Computed values

r2SCAN+rVV10 shifted to the HSE06 gap predicts that cubic Br6 K1 Nb1 (F-43m, #216) has a direct optical absorption coefficient α at λ = 589 nm of 0.00 per μm and a photovoltaic efficiency limit of a 0.5 μm film from direct optical transitions of 16.2 %. r2SCAN shifted to the HSE06 gap predicts that cubic In1 Se8 W4 (F-43m, #216) has a direct optical absorption coefficient α at λ = 589 nm of 12 per μm and a photovoltaic efficiency limit of a 0.5 μm film from direct optical transitions of 16.2 %. r2SCAN shifted to the HSE06 gap gives cubic As1 Co1 Te1 (P2_13, #198) a direct optical absorption coefficient α at λ = 589 nm of 45 per μm and a photovoltaic efficiency limit of a 0.5 μm film from direct optical transitions of 27.2 %. r2SCAN shifted to the HSE06 gap gives cubic Cs4 Np3 O12 Tl1 (Im-3m, #229) a direct optical absorption coefficient α at λ = 589 nm of 0.00 per μm and a photovoltaic efficiency limit of a 0.5 μm film from direct optical transitions of 2.0 %. r2SCAN shifted to the HSE06 gap predicts that cubic As1 Cr1 Se1 (P2_13, #198) has a direct optical absorption coefficient α at λ = 589 nm of 8.8 per μm and a photovoltaic efficiency limit of a 0.5 μm film from direct optical transitions of 18.9 %. r2SCAN shifted to the HSE06 gap gives cubic Co1 Sb1 Th1 (F-43m, #216) a direct optical absorption coefficient α at λ = 589 nm of 72 per μm and a photovoltaic efficiency limit of a 0.5 μm film from direct optical transitions of 14.9 %. r2SCAN shifted to the HSE06 gap predicts that V4SiSe4S4 (F-43m) has a direct optical absorption coefficient α at λ = 589 nm of 14 per μm and a photovoltaic efficiency limit of a 0.5 μm film from direct optical transitions of 29.1 %. r2SCAN+U+rVV10 shifted to the HSE06 gap gives cubic Cl6 Mn1 Rb2 (Fm-3m, #225) a direct optical absorption coefficient α at λ = 589 nm of 0.014 per μm and a photovoltaic efficiency limit of a 0.5 μm film from direct optical transitions of 12.0 %. r2SCAN shifted to the HSE06 gap gives Zn4OS3 (P-43m) a direct optical absorption coefficient α at λ = 589 nm of 0.00 per μm and a photovoltaic efficiency limit of a 0.5 μm film from direct optical transitions of 15.8 %.